Simulation summary

According to SevenNet-l3i5 (machine-learned potential), BaSrHf₂O₆ in Amm2, #38 has a cell volume V of 290.3 Å³ and a number of atoms in the cell of 20.

According to r²SCAN, ε-Hf₃N₂ has a cell volume V (hexagonal axes) of 206.2 Å³ and a number of formula units Z of 3.

At the r²SCAN level, Sc₂Ti₁₉Al₃₉ in Pmmm, #47 shows a cell volume V (Z = 1) of 958.8 Å³ and a volume per atom of 15.98 Å³.

At the PET-OMat-S (machine-learned potential) level, magnesium sulfate in I4₁/amd, #141 shows a cell volume V (24 atoms) of 254.8 Å³.

According to BEEF-vdW, Be₃ZnSeTe₃ in Pm, #6 has a cell volume V of 186.5 Å³ and a number of formula units Z of 1.

At the r²SCAN level, In2Ga2Al3As7 in R3m shows a cell volume V (hexagonal axes) of 1024 Å³ and a number of formula units Z of 3.

According to GGA-PBEsol, Ba₂Ni₃Sb₂O₂ in I4/mmm, #139 has a cell volume V of 343.7 Å³ and a number of formula units Z of 2.

At the HSE level, manganese distannide in I4/mcm, #140 shows a cell volume V (Z = 4) of 272.2 Å³ and a volume per atom of 22.68 Å³.

At the AM05 level, Ti₂Cd in I4/mmm, #139 shows a cell volume V (6 atoms) of 105.3 Å³.

According to LDA, β-In2Se3 in R-3m has a cell volume V (hexagonal axes) of 360.6 Å³ and a number of atoms in the cell of 15.

According to r2SCAN+U, pseudobrookite Sc₂TiO₅ has a cell volume V of 400.3 Å³ and a number of formula units Z of 4.

At the r²SCAN level, Ba2PtO4 in I4/mmm shows a cell volume V of 219.9 Å³ and a number of atoms in the cell of 14.

According to GGA-PBEsol, NiAs-type nickel bismuthide has a cell volume V (4 atoms) of 75.50 Å³ and a volume per atom of 18.87 Å³.

At the MACE-MPA-0 (machine-learned potential) level, MoSiC2 in P-4m2 shows a cell volume V of 46.20 Å³ and a number of formula units Z of 1.

At the r²SCAN level, CoNi₃ in I4/mmm, #139 shows a cell volume V of 84.38 Å³ and a number of formula units Z of 2.

According to r²SCAN, Sr2LiPd4Sb3 in P-4m2 has a cell volume V of 224.1 Å³ and a number of formula units Z of 1.